| Formula | Space group | Theory | Remark | Result |
|---|---|---|---|---|
| orthorhombic Th3Co2Si3 | Cmcm | DFT-r2SCAN | - | total magnetic moment 0.00 μB/formula unit |
| Cs2TlNiF6 | Fm-3m | DFT-PBEsol | another spin order may be lower | net magnetisation per formula unit 1.01 Bohr magnetons |
| tetragonal Zr2MoIn | P4/mmm | DFT-r2SCAN | - | net magnetisation per formula unit 0.00 Bohr magnetons |
| triclinic CuNbO3F | P-1 | r²SCAN+U | - | net magnetic moment 0.00 μB per formula unit |
| Cu6GeSi | Fm-3m | DFT-r2SCAN | - | total spin moment 0.00 μB/formula unit |
| tetragonal CeRuPO | P4/nmm | DFT-PBE | - | magnetic moment 0.64 μB/formula unit |
| trigonal CsYAl2Sb2Te2 | P-3m1 | r²SCAN+rVV10 | - | net magnetic moment 0.00 μB per formula unit |
| orthorhombic TaNb2Fe3Si3 | Ima2 | DFT-PBE | - | magnetic moment per formula unit 0.00 μB |
| triclinic Li4TiV3O8 | P-1 | PBE+U | another spin order may be lower | magnetic moment 2.99 μB/formula unit |
| rhombohedral CrMn3Te8 | R-3m | rVV10 | - | M_tot 11.46 μB per formula unit |
| hexagonal BaAu3Bi3 | P6_3/m | DFT-r2SCAN | - | net moment per formula unit 0.00 μB |
| orthorhombic Ca2Pd4GeAs | Pmn2_1 | DFT-r2SCAN | - | magnetic moment per formula unit 0.00 μB |
| tetragonal Cr2NbO6 | P4_2/mnm | r²SCAN+U | - | net magnetisation per formula unit 5.00 Bohr magnetons |
| tetragonal Hf4CoP | P4/mcc | DFT-PBE | - | net magnetic moment 0.00 μB/formula unit |
| orthorhombic HfCo6Be6 | Immm | DFT-r2SCAN | - | net moment per formula unit 0.00 μB |
| monoclinic Pr3OsI3 | P2_1/m | r²SCAN+rVV10 | 4f moments left out | magnetic moment 0.00 μB per formula unit |
| monoclinic Sc3AsTe2 | C2/m | DFT-PBEsol | - | total spin moment per formula unit 0.00 μB |
| Fr3(TeO3)At | P3 | r²SCANh | - | net magnetisation per formula unit 0.00 Bohr magnetons |
| tetragonal MnCoCuAl | P4mm | DFT-PBEsol | not the ground state | net magnetic moment 4.41 μB per formula unit |
| monoclinic Rb3Y2ScSe3S3 | C2/m | DFT-r2SCAN | - | total spin moment 0.00 μB/formula unit |
| LiRaF3 | P4/nmm | DFT-HSE06 | - | magnetic moment 0.00 μB per formula unit |
| TlPb2S2Cl | I4/mmm | r²SCAN+rVV10 | - | magnetic moment per formula unit 0.00 μB |
| cubic Hf3TaRu4 | Im-3m | DFT-r2SCAN | - | M_tot 0.00 μB per formula unit |
| monoclinic La2UPuN4 | P2/m | DFT-r2SCAN | - | net moment per formula unit 0.00 μB |